Simulation summary

Hf$_{3}$O$_{3}$N$_{2}$ (Cm, #8), native nitrogen interstitial ($\mathrm{N_{i}}$); DD-RSH-CAM; (5+/3+) transition level above the valence band 1.48 eV; (5+/3+) transition level below the conduction band 3.89 eV; (3+/+) transition level above the valence band 1.72 eV; (3+/+) transition level below the conduction band 3.64 eV; (+/0) donor level above the valence band 2.15 eV; (+/0) donor level below the conduction band 3.22 eV
Ba$_{2}$MgGa$_{2}$P$_{4}$ (C2/m, #12), carbon at the phosphorus position ($\mathrm{C_{P}}$), Wyckoff site 4i, x = 0.21, y = 0, z = 0.18; HSE06; (+/−) transition level above the valence band 0.54 eV; (+/−) transition level below the conduction band 0.37 eV
NaPr(SeO4)2 (P-1), F on O's site, site 2i at 0.44 0.41 0.18; r2SCAN with HSE06 band edges (remark: 4f levels left out); (+/0) donor level above the valence band 2.73 eV; (+/0) donor level below the conduction band 3.05 eV; (0/−) acceptor level above the valence band 2.91 eV; (0/−) acceptor level below the conduction band 2.87 eV
Mg$_{3}$Se$_{2}$S (Cc, #9), interstitial hydrogen ($\mathrm{H_{i}}$); HSE06; (+/−) transition level above the valence band 2.09 eV; (+/−) transition level below the conduction band 1.76 eV
AgAuO$_{2}$ (P2$_{1}$/c, #14), silver antisite on the gold site ($\mathrm{Ag_{Au}}$); r2SCAN with HSE06 band edges (remark: further charges may be stable); (0/−) acceptor level above the valence band 1.44 eV; (0/−) acceptor level below the conduction band 0.37 eV
post-aragonite barium carbonate, interstitial hydrogen ($\mathrm{H_{i}}$); r2SCAN with HSE06 band edges; (+/−) transition level above the valence band 3.43 eV; (+/−) transition level below the conduction band 3.04 eV
Sc$_{2}$(CN$_{2}$)$_{3}$ (scandium carbodiimide) (R$\bar{3}$c, #167), nitrogen vacancy defect ($\mathrm{v_{N}}$); HSE06; (+/0) donor level above the valence band 3.78 eV; (+/0) donor level below the conduction band 0.89 eV; (0/2−) transition level above the valence band 4.09 eV; (0/2−) transition level below the conduction band 0.58 eV
diamond cubic silicon, vacancy–lithium complex ($\mathrm{v_{Si}}$–$\mathrm{Li_{i}}$); r2SCAN (remark: the atom fills the vacancy); (+/0) donor level above the valence band 0.00 eV; (0/−) acceptor level above the valence band 0.50 eV; (−/2−) double acceptor level above the valence band 0.77 eV
MgZn$_{2}$Te$_{3}$ (Cc, #9), fluorine at the tellurium position ($\mathrm{F_{Te}}$), crystallographic site 4a located at 0.37, 0.41, 0.11; r2SCAN+rVV10 with HSE06 band edges; (+/−) transition level above the valence band 1.50 eV; (+/−) transition level below the conduction band 1.09 eV
Ba$_{2}$AgSb (Fm$\bar{3}$m, #225), carbon at the antimony position ($\mathrm{C_{Sb}}$); r2SCAN+rVV10 with HSE06 band edges; (0/−) acceptor level above the valence band 0.19 eV; (0/−) acceptor level below the conduction band 0.28 eV
GaVO$_{4}$ (gallium vanadate) (C2/m, #12), interstitial hydrogen ($\mathrm{H_{i}}$); r2SCAN with HSE06 band edges; (+/0) donor level above the valence band 2.65 eV; (+/0) donor level below the conduction band 1.06 eV
TaBaF₇ (Pa3̄), Fᵢ center; HSE06; (+/0) donor level above the valence band 1.67 eV; (+/0) donor level below the conduction band 6.39 eV; (0/−) acceptor level above the valence band 2.29 eV; (0/−) acceptor level below the conduction band 5.78 eV